Simulation summary

At the r2SCAN + SOC level, holes in scheelite-type BaWO4 (I41/a) (remark: The holes are so heavy that they may hop rather than move in bands, which the calculation assumes) shows a Seebeck coefficient at 300 K and a carrier concentration of 1e+18 cm⁻³ of 745 μV K⁻¹, a Seebeck coefficient at 300 K and a carrier concentration of 1e+19 cm⁻³ of 547 μV K⁻¹, a Seebeck coefficient at 300 K and a carrier concentration of 1e+20 cm⁻³ of 353 μV K⁻¹ and a Seebeck coefficient at 300 K and a carrier concentration of 1e+21 cm⁻³ of 181 μV K⁻¹.
According to r2SCAN+rVV10, BaPd2Se4 (P21/m) has an elastic shear modulus of 17.7 GPa, an elastic modulus of 47.0 GPa, a Poisson ratio of 0.33, a ρ of 6.32 g/cm3, a bulk modulus B of 44.8 GPa and a universal anisotropy index (5G_V/GR + KV/KR − 6) of 0.89.